## Ba3Ge5 (Cmcm)
r2SCAN meta-GGA results
E_form: -0.6 eV/atom

## Sr3WS6 (C2/m)
r2SCAN meta-GGA results
E_form: -1.5 eV/atom